compound, symmetry, case, method, remark, result
Ba4TiSb4, P42/nmc, Sb vacancy (V(Sb)), r2SCAN+rVV10 with HSE06 band edges, -, "zero-phonon line (ZPL) for electron capture at q = +2 0.58 eV; relaxation energy E_rel (electron capture, initial charge +2) 0.18 eV; mean phonon energy ħω for electron capture at q = +2 14 meV; lower bound on the HR factor for electron capture at charge +2 12.7; classical barrier height E_b for radiationless electron capture at defect charge +2 0.23 eV; luminescence band maximum for radiative capture of an electron by the defect with charge +2 0.41 eV"
BaSi4O9, P-6c2, "N on O's site, site 6k at 0.4 0.26 0.25", r2SCAN with HSE06 band edges, -, zero-phonon line (ZPL) for electron capture at q = 0 4.08 eV
ordered BeSn0.5Si0.5As2, I-4, As vacancy (V(As)), r2SCAN with HSE06 band edges, -, "zero-phonon line (ZPL) for electron capture at q = +1 0.94 eV; relaxation energy E_rel (electron capture, initial charge +1) 0.21 eV; mean phonon energy ħω for electron capture at q = +1 28 meV; lower bound on the HR factor for electron capture at charge +1 7.5; classical barrier height E_b for radiationless electron capture at defect charge +1 0.64 eV; luminescence band maximum for radiative capture of an electron by the defect with charge +1 0.73 eV"
paralaurionite (Pb(OH)Cl), -, Cl vacancy (V(Cl)), r2SCAN+rVV10 with HSE06 band edges, -, "ZPL for capture of a valence-band hole (initial charge state 0) 2.86 eV; d_FC (hole capture, initial charge state 0) 1.12 eV; average phonon energy ⟨ħω⟩ for hole trapping at a defect of charge 0 30 meV; classical barrier for nonradiative hole capture in charge state 0 0.68 eV; emission peak energy for radiative hole capture in charge state 0 1.74 eV; PL band width W(300 K) for hole capture by the 0 state 0.60 eV"
ordered GeSe0.75S0.25, P-1, "antisite Se on the Ge sublattice (Se(Ge)), site 2i at 0.24 0.62 0.62", r2SCAN+rVV10 with HSE06 band edges, further charges may be stable, "zero-phonon line (ZPL) for electron capture at q = 0 0.77 eV; relaxation energy E_rel (electron capture, initial charge 0) 0.45 eV; mean phonon energy ħω for electron capture at q = 0 16 meV; lower bound on the HR factor for electron capture at charge 0 28.5; classical barrier height E_b for radiationless electron capture at defect charge 0 0.06 eV"
triclinic CaGe2O5, -, Ca vacancy (V(Ca)), r2SCAN with HSE06 band edges, -, zero-phonon line (ZPL) for electron capture at q = -1 2.98 eV; mean phonon energy ħω for electron capture at q = -1 62 meV; luminescence band maximum for radiative capture of an electron by the defect with charge -1 1.88 eV
AgTaO3, R-3c, native Ag interstitial (Ag(i)), r2SCAN with HSE06 band edges, -, "zero-phonon line (ZPL) for electron capture at q = +2 1.79 eV; relaxation energy E_rel (electron capture, initial charge +2) 0.97 eV; mean phonon energy ħω for electron capture at q = +2 57 meV; lower bound on the HR factor for electron capture at charge +2 16.9; classical barrier height E_b for radiationless electron capture at defect charge +2 0.17 eV"
Ba6SrZr(BO3)6, R-3, "O vacancy (V(O)), site 18f at 0.01 0.26 0.2", r2SCAN with HSE06 band edges, -, "ZPL for capture of a valence-band hole (initial charge state 0) 3.25 eV; d_FC (hole capture, initial charge state 0) 1.08 eV; average phonon energy ⟨ħω⟩ for hole trapping at a defect of charge 0 105 meV; emission peak energy for radiative hole capture in charge state 0 2.17 eV; PL band width W(300 K) for hole capture by the 0 state 0.81 eV"
Cu2CdSiSe2S2, C2, P dopant on a Si site (P(Si)), r2SCAN with HSE06 band edges, -, "ZPL for capture of a valence-band hole (initial charge state 0) 1.43 eV; d_FC (hole capture, initial charge state 0) 0.33 eV; average phonon energy ⟨ħω⟩ for hole trapping at a defect of charge 0 25 meV; lower limit of the Huang-Rhys parameter for hole capture at q = 0 13.3; classical barrier for nonradiative hole capture in charge state 0 0.90 eV; emission peak energy for radiative hole capture in charge state 0 1.10 eV"
RbBS3, P21/c, Rb vacancy (V(Rb)), r2SCAN with HSE06 band edges, further charges may be stable, "zero-phonon line (ZPL) for electron capture at q = 0 2.58 eV; relaxation energy E_rel (electron capture, initial charge 0) 0.68 eV; mean phonon energy ħω for electron capture at q = 0 43 meV; lower bound on the HR factor for electron capture at charge 0 15.7; classical barrier height E_b for radiationless electron capture at defect charge 0 1.34 eV; luminescence band maximum for radiative capture of an electron by the defect with charge 0 1.91 eV"
Ca2ZrO4, Pbam, Nb on Zr's site, r2SCAN with HSE06 band edges, -, "ZPL for capture of a valence-band hole (initial charge state 0) 3.92 eV; d_FC (hole capture, initial charge state 0) 1.21 eV; average phonon energy ⟨ħω⟩ for hole trapping at a defect of charge 0 67 meV; lower limit of the Huang-Rhys parameter for hole capture at q = 0 18.0; classical barrier for nonradiative hole capture in charge state 0 1.52 eV; emission peak energy for radiative hole capture in charge state 0 2.71 eV"
orthorhombic carnegieite NaAlSiO4, -, "Na vacancy (V(Na)), site 4a at 0.02 0.05 0", r2SCAN with HSE06 band edges, further charges may be stable, "zero-phonon line (ZPL) for electron capture at q = 0 4.57 eV; relaxation energy E_rel (electron capture, initial charge 0) 1.43 eV; mean phonon energy ħω for electron capture at q = 0 85 meV; lower bound on the HR factor for electron capture at charge 0 16.8; classical barrier height E_b for radiationless electron capture at defect charge 0 1.73 eV; luminescence band maximum for radiative capture of an electron by the defect with charge 0 3.15 eV"